At the PET-OMat-S (machine-learned potential) level, MoTiCa$_2$O$_6$ [#225] shows a unit-cell volume of 494.0 Å³ and a number of formula units Z of 4.
According to LDA, copper [#227] (remark: doubtful) has a unit-cell volume (24 atoms) of 278.6 Å³.
At the r²SCAN+rVV10 level, AuSrBaI [#160] shows a unit-cell volume (hexagonal axes, 12 atoms) of 462.4 Å³.
According to rVV10, Sb5O7I [P21/c] has a unit-cell volume of 1020 Å³ and a number of formula units Z of 4.
According to PBE+U, Zn2VSeO7 [P21] has a unit-cell volume (Z = 2) of 311.5 Å³.
At the LDA level, Li$_3$Ge [#225] shows a unit-cell volume of 221.2 Å³ and a number of formula units Z of 4.
At the r²SCAN level, Cd$_3$Dy [#63] shows a unit-cell volume (16 atoms) of 369.9 Å³.
At the r²SCAN level, OsTiP [#62] shows a unit-cell volume of 166.4 Å³ and a number of atoms in the cell of 12.